Simulation summary

compound	symmetry	functional	compression modulus [GPa]
orthorhombic La2 Nb3 Ru4 Ta1	#21	GGA-PBEsol	148
orthorhombic Ni3 Rh1 Y4	#25	r²SCAN	85
Pb5S2Se2Te	R3m	PET-OMat-S (machine-learned potential)	45
orthorhombic O4 Ti1 V1	#31	r2SCAN+U	174
Li2Ni3F8	C2/m	r²SCAN	63
hexagonal Au1 Ti1 Zn1	#194	r²SCAN	133
Rb2SrBe2H8	R-3m	r²SCAN	25
rhombohedral Al1 Cr3 Mn2 Se8	#166	r²SCAN	74
BaAu2GeS4	I222	r2SCAN+rVV10	38
monoclinic Ag2 Co3 Ni1	#12	PET-OMat-S (machine-learned potential)	142
tetragonal Fe5 Pt1 Rh4	#123	r²SCAN	211
monoclinic S6 Sc1 Y3	#11	r²SCAN	80